{"compound": "Au2Sr2Zn", "space_group": "C2/m", "method": "DFT (r2SCAN)", "spectral width of the hyperbolic regime [eV]": 0.00, "absorptive part ε_2 of the interband dielectric function averaged from 800 to 2500 nm": 37}
{"compound": "Al3NiPd2Sc3", "space_group": "P-62m", "method": "DFT (r2SCAN)", "spectral width of the hyperbolic regime [eV]": 0.00, "absorptive part ε_2 of the interband dielectric function averaged from 800 to 2500 nm": 28}
{"compound": "Co8Zn", "space_group": "I4/mmm", "method": "DFT (r2SCAN)", "spectral width of the hyperbolic regime [eV]": 0.00, "absorptive part ε_2 of the interband dielectric function averaged from 800 to 2500 nm": 40}
{"compound": "AuInLaPd", "space_group": "R3m", "method": "DFT (r2SCAN)", "spectral width of the hyperbolic regime [eV]": 0.00, "absorptive part ε_2 of the interband dielectric function averaged from 800 to 2500 nm": 32}
{"compound": "AuPdSi2Sr", "space_group": "I-4m2", "method": "DFT (r2SCAN)", "spectral width of the hyperbolic regime [eV]": 0.00, "absorptive part ε_2 of the interband dielectric function averaged from 800 to 2500 nm": 21}
{"compound": "Ca3Mg9Pd2", "space_group": "Immm", "method": "DFT (r2SCAN)", "spectral width of the hyperbolic regime [eV]": 0.00, "absorptive part ε_2 of the interband dielectric function averaged from 800 to 2500 nm": 36}
{"compound": "BiCoO6Rh", "space_group": "P312", "method": "r2SCAN+U", "spectral width of the hyperbolic regime [eV]": 0.00, "absorptive part ε_2 of the interband dielectric function averaged from 800 to 2500 nm": 19}
{"compound": "MgScZn2", "space_group": "Cmcm", "method": "DFT (r2SCAN)", "spectral width of the hyperbolic regime [eV]": 0.00, "absorptive part ε_2 of the interband dielectric function averaged from 800 to 2500 nm": 35}
{"compound": "Au5La6Sn", "space_group": "Cmmm", "method": "DFT (r2SCAN)", "spectral width of the hyperbolic regime [eV]": 0.00, "absorptive part ε_2 of the interband dielectric function averaged from 800 to 2500 nm": 40}
{"compound": "Ir2Mg6Pd", "space_group": "P-3m1", "method": "DFT (r2SCAN)", "spectral width of the hyperbolic regime [eV]": 0.00, "absorptive part ε_2 of the interband dielectric function averaged from 800 to 2500 nm": 38}
{"compound": "GaLa2Ni2", "space_group": "Immm", "method": "DFT (r2SCAN)", "spectral width of the hyperbolic regime [eV]": 0.00, "absorptive part ε_2 of the interband dielectric function averaged from 800 to 2500 nm": 39}
{"compound": "Ca2MgPt4Sn3", "space_group": "P-4m2", "method": "DFT (r2SCAN)", "spectral width of the hyperbolic regime [eV]": 0.00, "absorptive part ε_2 of the interband dielectric function averaged from 800 to 2500 nm": 37}
{"compound": "BaCd2Mg6", "space_group": "P4/mmm", "method": "DFT (r2SCAN)", "spectral width of the hyperbolic regime [eV]": 0.00, "absorptive part ε_2 of the interband dielectric function averaged from 800 to 2500 nm": 46}
{"compound": "Ba3Ir2O7", "space_group": "I4/mmm", "method": "DFT (r2SCAN)", "spectral width of the hyperbolic regime [eV]": 0.28, "absorptive part ε_2 of the interband dielectric function averaged from 800 to 2500 nm": 2.8}
{"compound": "AuSr3Zn", "space_group": "Pmmn", "method": "DFT (r2SCAN)", "spectral width of the hyperbolic regime [eV]": 0.00, "absorptive part ε_2 of the interband dielectric function averaged from 800 to 2500 nm": 32}
{"compound": "Mg4PdPt", "space_group": "C2/m", "method": "DFT (r2SCAN)", "spectral width of the hyperbolic regime [eV]": 0.00, "absorptive part ε_2 of the interband dielectric function averaged from 800 to 2500 nm": 24}
{"compound": "Nb5S2", "space_group": "I4/mmm", "method": "r2SCAN+rVV10", "spectral width of the hyperbolic regime [eV]": 0.00, "absorptive part ε_2 of the interband dielectric function averaged from 800 to 2500 nm": 48}
{"compound": "Pt3RhSi4Y2", "space_group": "P-4m2", "method": "DFT (r2SCAN)", "spectral width of the hyperbolic regime [eV]": 0.00, "absorptive part ε_2 of the interband dielectric function averaged from 800 to 2500 nm": 21}
{"compound": "FeNb3Ta4", "space_group": "P4/mmm", "method": "DFT (r2SCAN)", "spectral width of the hyperbolic regime [eV]": 0.00, "absorptive part ε_2 of the interband dielectric function averaged from 800 to 2500 nm": 42}
{"compound": "B5Ca2", "space_group": "C2/c", "method": "DFT (r2SCAN)", "spectral width of the hyperbolic regime [eV]": 0.07, "absorptive part ε_2 of the interband dielectric function averaged from 800 to 2500 nm": 12}
{"compound": "Ag3Ba4Cu", "space_group": "Pmm2", "method": "DFT (r2SCAN)", "spectral width of the hyperbolic regime [eV]": 0.00, "absorptive part ε_2 of the interband dielectric function averaged from 800 to 2500 nm": 24}
{"compound": "BaZn5", "space_group": "Cmcm", "method": "DFT (r2SCAN)", "spectral width of the hyperbolic regime [eV]": 0.00, "absorptive part ε_2 of the interband dielectric function averaged from 800 to 2500 nm": 35}
{"compound": "Pd3S", "space_group": "I-4", "method": "DFT (r2SCAN)", "spectral width of the hyperbolic regime [eV]": 0.00, "absorptive part ε_2 of the interband dielectric function averaged from 800 to 2500 nm": 47}
{"compound": "ordered Zn3In0.25Ga1.75", "space_group": "R-3m", "method": "DFT (r2SCAN)", "spectral width of the hyperbolic regime [eV]": 0.00, "absorptive part ε_2 of the interband dielectric function averaged from 800 to 2500 nm": 128}